DFT results

When a zinc-on-tellurium antisite defect in cubic ordered Mg₀.₇₅Zn₀.₂₅Te (P4̄3m) is calculated with r2SCAN+rVV10 with HSE06 band edges (remark: further charges may be stable), the zero phonon line (electron capture at charge +1) is 1.42 eV, the relaxation energy (electron capture at charge +1) is 0.59 eV, the mean phonon energy (electron capture at charge +1) is 17 meV, the classical barrier to nonradiative capture (electron capture at charge +1) is 0.30 eV, the emission peak if radiative (electron capture at charge +1) is 0.83 eV and the emission width at 300 K (electron capture at charge +1) is 0.42 eV. When a cerium-on-indium substitution in cubic indium(III) oxide (site 24d at 0.28 0 0.25) is calculated with r2SCAN with HSE06 band edges (remark: further charges may be stable), the zero phonon line (hole capture at charge 0) is 2.05 eV, the relaxation energy (hole capture at charge 0) is 0.63 eV, the mean phonon energy (hole capture at charge 0) is 67 meV, the lower bound on the Huang Rhys factor (hole capture at charge 0) is 9.4, the classical barrier to nonradiative capture (hole capture at charge 0) is 0.80 eV and the emission peak if radiative (hole capture at charge 0) is 1.42 eV. When a cadmium-site vacancy in rhombohedral CdN₈Na₄U₃ (R3̄m) is calculated with r2SCAN with HSE06 band edges (remark: further charges may be stable), the zero phonon line (electron capture at charge +2) is 1.69 eV, the relaxation energy (electron capture at charge +2) is 0.50 eV, the mean phonon energy (electron capture at charge +2) is 66 meV, the lower bound on the Huang Rhys factor (electron capture at charge +2) is 7.6, the classical barrier to nonradiative capture (electron capture at charge +2) is 0.70 eV and the emission peak if radiative (electron capture at charge +2) is 1.19 eV. When interstitial H in InAsS4 (I-4) is calculated with r2SCAN+rVV10 with HSE06 band edges (remark: further charges may be stable), the zero phonon line (hole capture at charge -1) is 1.62 eV, the relaxation energy (hole capture at charge -1) is 0.74 eV, the emission peak if radiative (hole capture at charge -1) is 0.89 eV and the emission width at 300 K (hole capture at charge -1) is 0.47 eV. When N on O's site in GeSi2O6 (C2/c) (site 8f at 0.11 0.3 0.15) is calculated with r2SCAN with HSE06 band edges (remark: further charges may be stable), the zero phonon line (hole capture at charge -1) is 3.56 eV, the relaxation energy (hole capture at charge -1) is 1.17 eV, the mean phonon energy (hole capture at charge -1) is 91 meV, the lower bound on the Huang Rhys factor (hole capture at charge -1) is 12.9, the classical barrier to nonradiative capture (hole capture at charge -1) is 1.22 eV and the emission peak if radiative (hole capture at charge -1) is 2.39 eV. We ran r2SCAN with HSE06 band edges on a nitrogen-on-oxygen substitution in triclinic ordered Hf₀.₇₅Zr₀.₂₅O₂ (P1̄) (site 2i at 0.05 0.48 0.62) (remark: further charges may be stable) and found that its zero phonon line (electron capture at charge 0) is 4.02 eV, its relaxation energy (electron capture at charge 0) is 1.24 eV, its mean phonon energy (electron capture at charge 0) is 54 meV, its lower bound on the Huang Rhys factor (electron capture at charge 0) is 23.1 and its emission peak if radiative (electron capture at charge 0) is 2.78 eV. When a zirconium-on-lanthanum substitution in orthorhombic La₄O₈Si (Pnma) (site 4c at 0.01 0.25 0.01) is calculated with r2SCAN with HSE06 band edges, the zero phonon line (hole capture at charge 0) is 4.68 eV, the relaxation energy (hole capture at charge 0) is 0.95 eV, the mean phonon energy (hole capture at charge 0) is 53 meV, the lower bound on the Huang Rhys factor (hole capture at charge 0) is 17.9, the classical barrier to nonradiative capture (hole capture at charge 0) is 3.64 eV and the emission peak if radiative (hole capture at charge 0) is 3.72 eV. When Ni on Y's site in beta-Y2Si2O7 (C2/m) is calculated with r2SCAN with HSE06 band edges, the zero phonon line (electron capture at charge 0) is 5.05 eV, the relaxation energy (electron capture at charge 0) is 0.78 eV, the mean phonon energy (electron capture at charge 0) is 82 meV, the lower bound on the Huang Rhys factor (electron capture at charge 0) is 9.6, the classical barrier to nonradiative capture (electron capture at charge 0) is 5.84 eV and the emission peak if radiative (electron capture at charge 0) is 4.27 eV. When a mercury-site vacancy in tetragonal Cd₂HgMgS₄ (I4̄2m) is calculated with r2SCAN+rVV10 with HSE06 band edges (remark: further charges may be stable), the zero phonon line (electron capture at charge -1) is 0.98 eV, the relaxation energy (electron capture at charge -1) is 0.56 eV, the mean phonon energy (electron capture at charge -1) is 23 meV, the lower bound on the Huang Rhys factor (electron capture at charge -1) is 24.9, the classical barrier to nonradiative capture (electron capture at charge -1) is 0.08 eV and the emission peak if radiative (electron capture at charge -1) is 0.42 eV. When O vacancy in HfZrO4 (P-1) (site 2i at 0.43 0.17 0.34) is calculated with HSE (remark: further charges may be stable), the zero phonon line (hole capture at charge +1) is 3.63 eV, the relaxation energy (hole capture at charge +1) is 1.21 eV, the mean phonon energy (hole capture at charge +1) is 52 meV, the lower bound on the Huang Rhys factor (hole capture at charge +1) is 23.1, the classical barrier to nonradiative capture (hole capture at charge +1) is 1.22 eV and the emission peak if radiative (hole capture at charge +1) is 2.42 eV. When F on Te's site in Cd2ZnTe2Se (Cmc21) is calculated with r2SCAN+rVV10 with HSE06 band edges, the zero phonon line (electron capture at charge 0) is 0.94 eV, the relaxation energy (electron capture at charge 0) is 0.80 eV, the mean phonon energy (electron capture at charge 0) is 10 meV, the lower bound on the Huang Rhys factor (electron capture at charge 0) is 83.7 and the classical barrier to nonradiative capture (electron capture at charge 0) is 0.01 eV. When a vanadium-on-magnesium substitution in monoclinic CdMg₂Te₃ (Cc) (site 4a at 0 0.08 0) is calculated with r2SCAN+rVV10 with HSE06 band edges, the zero phonon line (electron capture at charge +1) is 1.56 eV, the relaxation energy (electron capture at charge +1) is 0.30 eV, the mean phonon energy (electron capture at charge +1) is 20 meV, the lower bound on the Huang Rhys factor (electron capture at charge +1) is 15.1, the classical barrier to nonradiative capture (electron capture at charge +1) is 1.31 eV and the emission peak if radiative (electron capture at charge +1) is 1.26 eV. When a sulfur-site vacancy in monoclinic potassium tetrathionate (Cc) (site 4a at 0.38 0.14 0.84) is calculated with r2SCAN with HSE06 band edges (remark: further charges may be stable), the zero phonon line (hole capture at charge -1) is 3.64 eV, the relaxation energy (hole capture at charge -1) is 2.30 eV, the mean phonon energy (hole capture at charge -1) is 35 meV, the lower bound on the Huang Rhys factor (hole capture at charge -1) is 65.7, the classical barrier to nonradiative capture (hole capture at charge -1) is 0.20 eV and the emission peak if radiative (hole capture at charge -1) is 1.35 eV. When a hydrogen interstitial defect in rhombohedral AgCu₃O₂ (R3̄m) is calculated with r2SCAN with HSE06 band edges, the zero phonon line (hole capture at charge 0) is 1.39 eV, the relaxation energy (hole capture at charge 0) is 0.08 eV, the emission peak if radiative (hole capture at charge 0) is 1.31 eV and the emission width at 300 K (hole capture at charge 0) is 0.15 eV. We ran r2SCAN with HSE06 band edges on a strontium-site vacancy in double perovskite O₆SbScSr₂ (P2₁/c) and found that its zero phonon line (electron capture at charge -1) is 4.48 eV, its relaxation energy (electron capture at charge -1) is 1.15 eV, its mean phonon energy (electron capture at charge -1) is 56 meV, its lower bound on the Huang Rhys factor (electron capture at charge -1) is 20.6, its classical barrier to nonradiative capture (electron capture at charge -1) is 2.41 eV and its emission peak if radiative (electron capture at charge -1) is 3.33 eV. When a nitrogen-on-oxygen substitution in orthorhombic yttrium scandate (Ibca) (site 16f at 0.12 0.11 0.16) is calculated with HSE, the zero phonon line (electron capture at charge 0) is 3.21 eV, the relaxation energy (electron capture at charge 0) is 1.14 eV, the mean phonon energy (electron capture at charge 0) is 57 meV, the lower bound on the Huang Rhys factor (electron capture at charge 0) is 20.0, the classical barrier to nonradiative capture (electron capture at charge 0) is 0.94 eV and the emission peak if radiative (electron capture at charge 0) is 2.07 eV.